Simulation summary

compound, space group, system, theory, electronic heat capacity coefficient γ [mJ/(mol K²)], observed
Mo2Co3, R-3m, -, PBEsol+DMFT, 69.10, -
TiAu4Zn3, P4/mmm, -, PBEsol+DMFT, 11.288, -
Zr2Fe2Al, Immm, -, PBEsol+DMFT, 13.465, -
Ca2PdRh, Fm-3m, -, PBEsol+DMFT, 3.216, -
Ru2Ni3Cu2 (11-20) surface, R3m, thickness t = 3.9 Å, PBEsol+DMFT, 40.194, -
IrCo (001) surface, I41/amd, thickness t = 5.6 Å, PBEsol+DMFT, 12.592, -
NiTlSe, C2/m, -, PBEsol+DMFT, 2.616, -
Ti3MoCo2Si2Ge, Imm2, -, PBEsol+DMFT, 17.271, -
Ta7Mo, I4/mmm, under biaxial strain of +0.5% in the (001) plane, PBEsol+DMFT, 21.768, -
Sr2CuPd3P4, P-4m2, under biaxial strain of -1.5% in the (001) plane, PBEsol+DMFT, 8.36, -
Mo3AlGa2Sb3, Fmm2, under biaxial strain of -1.6% in the (100) plane, PBEsol+DMFT, 2.700, -
V2Fe3Co, P63/mmc, -, PBEsol+DMFT, 34.530, -
VMoFe2, P4/mmm, -, PBEsol+DMFT, 6.308, -
1T-NbSe2, P-3m1, -, PBEsol+DMFT, 4.725, NbSe2 (P63/mmc): Sommerfeld coefficient 20.49 mJ/(mol K²)
CoNi3Se2S2, Cmm2, 1 + 1 superlattice, PBEsol+DMFT, 25.576, -
Ti2WAl, Fm-3m, -, PBEsol+DMFT, 8.484, -
MoAlOCl4, C2/m, -, PBEsol+DMFT, 11.711, -
HfMoSe4, P-3m1, -, PBEsol+DMFT, 3.498, -
InRuIrSn, Imm2, -, PBEsol+DMFT, 4.252, -
ZrTiAs2Se2, Imm2, -, PBEsol+DMFT, 1.884, -
RhSn, P213, -, PBEsol+DMFT, 1.176, -
Co2GaGe, Fm-3m, [111] axis strained uniaxially by +0.75%, PBEsol+DMFT, 26.676, -
TaPd2, Cmcm, +0.8% biaxial strain in the (001) plane, PBEsol+DMFT, 4.476, -
La3RhZn3SnGe, P-6, -, PBEsol+DMFT, 9.351, -
NbPtSi, Pnma, "(010) surface, 5.7 Å film", PBEsol+DMFT, 7.914, -
MnAsSe, P21/c, -, PBEsol+DMFT, 11.169, -
Ti3Zn2Ga, Cmmm, -, PBEsol+DMFT, 18.894, -
ReCoGe, P-62m, at the lattice parameters of MnCoGe, PBEsol+DMFT, 11.118, -
ScCu7O12, Im-3, -, PBEsol+DMFT, 26.70, -
NbMoSeTe3, P3m1, under biaxial strain of -3% in the (0001) plane, PBEsol+DMFT, 12.162, -
SrCoHgGa2, P4/mmm, -, PBEsol+DMFT, 7.560, -
Nb2NiAs, P21/m, "(010) surface, 5.4 Å film", PBEsol+DMFT, 9.144, -